First-principles data

orthorhombic Cu₂In [Cmcm, No. 63] by DFT-r2SCAN → density of states within about 0.2 eV of the Fermi level 0.269 states/eV per atom
rhombohedral CaAg₂SnBr₆ [R-3, No. 148] by r2SCAN+rVV10 shifted to the HSE06 gap → onset of direct absorption at 1 per μm 3.83 eV, calculated onset above band gap 0.13 eV, onset of direct absorption at 10 per μm 3.92 eV, direct absorption at 589 nm 0.00 per μm, efficiency of an ideal solar cell 0.5 μm thick by direct absorption 0.2 %